{"compound": "La5YO9", "space_group": "P3m1", "system": "-1.5% biaxial strain parallel to (11-20)", "method": "PBE", "ε⊥ (normal to the (11-20) plane) [%]": 1.592}
{"compound": "niccolite (nickel arsenide)", "system": "+1% biaxial strain parallel to (11-20)", "method": "PBEsol", "ε⊥ (normal to the (11-20) plane) [%]": -1.187}
{"compound": "δ-AuSn", "space_group": "P63/mmc", "system": "-1.6% biaxial strain in the (11-20) plane", "method": "PBEsol", "ε⊥ (normal to the (11-20) plane) [%]": 1.886}
{"compound": "2H-CuInO2", "space_group": "P63/mmc", "system": "-0.8% biaxial strain in the (11-20) plane", "method": "PBEsol", "ε⊥ (normal to the (11-20) plane) [%]": 0.855}
{"compound": "YGa2", "space_group": "P6/mmm", "system": "-2.25% biaxial strain parallel to (11-20)", "method": "PBEsol", "ε⊥ (normal to the (11-20) plane) [%]": 1.280}
{"compound": "Al2PAs", "space_group": "P3m1", "system": "+2.4% biaxial strain in the (11-20) plane", "method": "PBEsol", "ε⊥ (normal to the (11-20) plane) [%]": -1.449}